DFT results

When tetragonal CuMg4Rh (I422) (+4.5% shear strain between [110] and [001]) is calculated with r²SCAN, the mean nearest-neighbour distance is 2.657 angstrom, the min. Mg–1NN distance is 2.643 angstrom and the first-shell Mg bond distance (max.) is 3.571 angstrom.
When MnP3O9 (P-1) is calculated with r2SCAN+U, the ΔE to next VB (same spin) is 0.06 eV.
In experiments on MoSi2 (C11b, I4/mmm), the refractive index is 5.212 (single crystal, at 1239.8 nm, along c, ellipsometry). When beta-moly disilicide (P6222) is calculated with r²SCAN, the high-frequency dielectric constant is 25.5, the ionic dielectric constant is 26.6, the refractive index is 5.05, the birefringence is 0.278, the electronic zero-frequency reflectivity R(0) is 0.448 and the optical polarizability is 8.49 Å³ per formula unit.
We ran r2SCAN with HSE06 band edges on Mg on Ga's site in La3GaO6 (Cmc21) (in the growth that favours it most) and found that its formation energy with the Fermi level at midgap is -0.15 eV.
When monoclinic uranyl metaborate (UB2O6) (C2/c) (at 300 K) is calculated with r2SCAN+rVV10, the median group speed of heat-conducting phonon modes is 3.5 km s⁻¹.
When tetragonal CrPdZr2 (P4/mmm) is calculated with r²SCAN, the Zr 4d PDOS at E_F (states/eV/Zr atom) is 0.72, the Cr 3d PDOS at E_F (states/eV/Cr atom) is 0.62 and the Pd 4d PDOS at E_F (states/eV/Pd atom) is 0.22.
When monoclinic Mg6ScY3 (P21/m) is calculated with r²SCAN (remark: metallic, and in good metals electrons carry most of the heat), the bulk modulus divided by modulus of rigidity is 1.72, the compressional wave velocity is 5.15 km s⁻¹, the transverse speed of sound is 2.95 km s⁻¹, the mean sound velocity v_m is 3.27 km s⁻¹, the Debye temp. is 330 K and the minimum phonon thermal conductivity is 0.70 W/m·K.
When monoclinic IrO3Sr (C2/c) is calculated with r²SCAN, the average volume per atom is 12.3 Å3/atom.
We ran r²SCAN on trigonal ordered CdBeS0.5Te1.5 (P3m1) and found that its lowest ω_opt(Γ) (< 0 if imaginary) is -48.18 1/cm.
When cubic AlIrLiNb (F-43m) is calculated with r²SCAN, the arithmetic mean of the Voigt and Reuss shear moduli is 100.3 GPa, the VRH Young's modulus is 253.9 GPa, the C11 is 267.2 GPa, the C12 is 137.6 GPa and the C44 is 134.4 GPa.
When tetragonal Se4SnTl2Zn (I-42m) is calculated with r2SCAN+rVV10, the distance to the convex hull is 0.0 meV/atom, the crystal binding energy relative to isolated atoms is 3.15 eV/atom, the ρ is 7.04 g/cm3 and the formation energy per atom including spin-orbit coupling is -0.531 eV/atom.
We ran r²SCAN on tetragonal Ag2CdGeS4 (I-42m) and found that its average volume per atom is 23.0 Å3/atom.
We ran r2SCAN + SOC on electrons in wurtzite boron monophosphide (P63mc) and found that its (PF/τ)_max (300 K) is 17 ×10¹⁰ W/(m K² s), its (PF/τ)_max (600 K) is 61 ×10¹⁰ W/(m K² s) and its (PF/τ)_max (900 K) is 120 ×10¹⁰ W/(m K² s).
When B1 strontium monoselenide (at 300 K) is calculated with r2SCAN+rVV10, the median mean free path of heat-carrying phonons is 46 nm, the median group speed of heat-conducting phonon modes is 2.2 km s⁻¹ and the median relaxation time of heat-carrying phonons is 16 ps.
When orthorhombic AuBr3Tl (Cmc21) is calculated with r2SCAN+rVV10, the real permittivity ε′ at 633 nm is 4.7 and the imaginary relative permittivity (2nk) at 633 nm is 1.9.
We ran r²SCAN on tetragonal Pd9YZn2 (P4/mmm) and found that its plasma energy is 3.86 eV, its v_F,rms is 3.10 ×10⁵ m/s, its bulk resistivity × electron mean free path is 12.5 ×10⁻¹⁶ Ω m², its minimum plasma frequency is 3.28 eV, its ω_p,max is 4.12 eV and its product of resistivity and electron mean free path along the most favourable axis is 11.2 ×10⁻¹⁶ Ω m².